First-principles data

Within r2SCAN, B4Si4Ge4As3P [P2] is found to have an alloy formation enthalpy from the P-4 parent compounds BSiGeAs and BSiGeP of 3.926 meV atom⁻¹.